According to LDA, Ta5 Zr1 (Cmmm, #65) has a volume of the unit cell (Z = 2) of 213.2 Å³.